Calculated properties

With r²SCAN with HSE06 band edges, we obtain for a TaNi2/c-BN(110) Schottky contact (remark: this method failed its lab check) an electron injection barrier of 3.14 eV and a hole injection barrier of 2.64 eV.
With a search for surface states (r²SCAN), we obtain for TlGaSe2-type InTlS2 a calculated energy range of the band gap covered by surface states of 0.00 eV, a calculated extent of occupied surface states into the band gap of 0.00 eV and a calculated in-gap extent of unoccupied surface states below the bulk CBM of 0.00 eV.
Calculations on Zn3Co6Si2Ge in No. 65 with HSE12 yield a cell volume per atom of 10.9 A^3/atom.
Calculations on C22H16Cl4CuS18 in No. 2 with HSE06 yield a calculated Eg^dir of 0.83 eV.
With r²SCAN with spin–orbit coupling, we obtain for W2Ca3N6 in No. 139 (remark: The undoped crystal's own electrons and holes change the coefficient by 10 μV/K or more up to 10²¹ per cm³ at 300 K, up to 10²¹ at 600 K and up to 10²¹ at 900 K, and the second set's often at heavier doping and lower temperature too. Those values hang on the overlap, and on giving electrons and holes the same relaxation time. r2SCAN can close a real gap. HSE06 gives these bands no gap) a conductivity-to-relaxation-time ratio (undoped, a direction, 300 K) of 150 ×10¹⁸ per Ω m s, a conductivity-to-relaxation-time ratio (undoped, a direction, 600 K) of 150 ×10¹⁸ per Ω m s, a conductivity-to-relaxation-time ratio (undoped, a direction, 900 K) of 150 ×10¹⁸ per Ω m s, a relaxation-time-normalized electrical conductivity of the undoped crystal parallel to the c axis at 300 K of 0.044 ×10¹⁸ per Ω m s, a relaxation-time-normalized electrical conductivity of the undoped crystal parallel to the c axis at 600 K of 0.045 ×10¹⁸ per Ω m s and a relaxation-time-normalized electrical conductivity of the undoped crystal parallel to the c axis at 900 K of 0.048 ×10¹⁸ per Ω m s.
Calculations on BiAgCaO4 in No. 82 with MACE-MPA-0 (machine-learned potential) yield a lowest ω_opt(Γ) (< 0 if imaginary) of 57.17 cm^-1.
With r2SCAN, we obtain for the point defect Ni_Ge in Cu2Sb-type AlMnGe (25% Ni) a near-Fermi-level density of states (DOS, window half-width ≈ 0.4 eV) of 0.483 states/eV per atom, a spin polarisation near the Fermi level of -13.40 %, a total spin magnetic moment of the cell of 10.1 Bohr magnetons and a maximum local spin moment of 2.635 Bohr magnetons.
Calculations on V3TeSe in No. 63 with vdW-DF3-opt2 yield a calculated bandgap energy of 0.00 eV.
Calculations on the N_i-Sc_Al associate in AlN with HSE06 yield an E(+/2+) - E_VBM of 0.56 eV, an E_CBM - E(+/2+) of 5.04 eV, an E(0/+) - E_VBM of 1.76 eV, an E_CBM - E(0/+) of 3.84 eV, an E(-/0) - E_VBM of 2.60 eV and an E_CBM - E(-/0) of 3.00 eV.
Calculations on chalcopyrite AlCuSe2 (+3% biaxial strain in the (100) plane, other dimensions held) with GLLB-SC yield a directionally averaged hole effective mass (harmonic mean) of 0.503 m0.
With r2SCAN, we obtain for GaMn8Ti3 in No. 8 a C44 of 65.1 GPa, a C55 of 67.0 GPa, a C66 of 78.8 GPa, a C15 of -3.0 GPa, a C25 of 0.4 GPa and a C35 of 2.9 GPa.
Calculations on MoTiS2Te2 in No. 187 with vdW-DF-C09 (remark: doubtful: it includes the strain energy of another functional's geometry) yield an E_form of -0.82 eV atom⁻¹.
With r²SCAN+rVV10, we obtain for Tl3LiSe2 in No. 12 a calculated bandgap energy of 1.10 eV.
With r²SCAN+D3(BJ), we obtain for γ-N (at 2 GPa) (remark: doubtful: two programs disagree under rVV10) a cell volume per atom of 16.0 A^3/atom.
Calculations on the (010) surface of Sr5Sb2O2 in Ima2 with r2SCAN yield a surface formation energy of 0.64 J/m².
Calculations on AuPd6As in No. 12 with r2SCAN yield a g(EF) of 0.53 per eV per atom.
Calculations on a (0 1 0)-oriented surface of double perovskite TiMnLa2O6 with r2SCAN yield a surface formation energy of 1.08 J/m².
With r2SCAN, we obtain for RhMg2P in No. 38 (remark: metallic, and in good metals electrons carry most of the heat) a ratio of bulk to shear moduli (K/G) of 3.11, a vl of 5.20 km/s, a shear sound velocity of 2.47 km/s, an average elastic wave velocity vm of 2.78 km/s, a Debye temperature of 321 K and a minimal lattice thermal conductivity (k_min) of 0.85 W/m-K.
With r2SCAN, we obtain for AlBe2CuS4 in No. 82 a net spin moment of 0.00 Bohr magnetons per atom.
With vdW-DF3-opt1, we obtain for the neutral point defect O_i in NiPd2Sc3 in No. 123 (24-atom cell) a near-Fermi-level density of states (DOS, window half-width ≈ 0.4 eV) of 0.664 states/eV per atom.
Calculations on hexagonal MgRbF3 with r2SCAN yield an avg. Bader charge (Rb) of 0.90 e, an avg. Bader charge (Mg) of 1.79 e and an avg. Bader charge (F) of -0.90 e.
Calculations on Ni3Fe2 in No. 12 with PBEsol yield a net spin moment of 1.42 Bohr magnetons per atom. Experiment gives Fe0.4Ni0.6 (alloy, Fm-3m) a saturation moment per atom of 1.45 μB.
Calculations on La2Mg6Zn3 in P-62m with r2SCAN yield a main component Vzz of the EFG tensor at La of -3.82 ×10²¹ V/m², an EFG asymmetry (La) of 0.00, a size of the La NMR quadrupolar coupling CQ of 19.0 MHz, a highest La NQR frequency of 4.08 MHz, a main component Vzz of the EFG tensor at Zn of -1.83 ×10²¹ V/m² and an EFG asymmetry (Zn) of 0.14.
With r2SCAN, we obtain for Au4AgCuPd2 in No. 123 a D(EF) with spin-orbit interaction of 0.32 per eV per atom.
With r2SCAN, we obtain for Pd3Zr2Sc in No. 123 an intraband plasma frequency of 5.03 eV, a root-mean-square Fermi velocity of 4.64 ×10⁵ m/s, a ρλ of 9.68 ×10⁻¹⁶ Ω m², a smallest intraband plasma frequency of 4.05 eV, a largest principal plasma frequency of 5.46 eV and a figure of merit ρλ along the optimal transport axis of 8.27 ×10⁻¹⁶ Ω m².
Calculations on AlCu3Ba4 in No. 25 with r2SCAN yield an E_form of -0.02 eV atom⁻¹.
With HSE06 with spin–orbit coupling, we obtain for electron carriers in Cd2GeAs4 in No. 62 a largest ratio of power factor to scattering time at 300 K with a thermopower of at least 100 μV/K in magnitude of 4.5 ×10¹⁰ W/(m K² s).
With r²SCAN with hybrid band edges, we obtain for amorphous Nb0.8Hf0.2O2.4 on 4H-SiC (remark: a learned potential made the glass; this method failed a lab check: barrier for electrons) a conduction band offset of the insulator with respect to the semiconductor of -0.248 eV.
Calculations on Al2PAsO8 in No. 65 (+1.2% shear strain between [001] and [100]) with HSE06 yield a lowest ω_opt(Γ) (< 0 if imaginary) of 194.2 cm^-1.
Calculations on a (1 1 -3)-oriented surface of double perovskite RhZnLa2O6 (outermost layer O, subsurface 3 O) with r2SCAN yield a surface formation energy of 1.25 J/m².
Calculations on BeZnS2 in No. 160 with r²SCAN with spin–orbit coupling yield an energy separation of the spin-split valence bands of 0.00 meV and a conduction band spin-splitting energy of 0.00 meV.
With r²SCAN+rVV10, we obtain for Ag2LaSbSe4 in No. 74 a size of the Sb NMR quadrupolar coupling CQ of 22.4 MHz and a highest Sb NQR frequency of 6.69 MHz.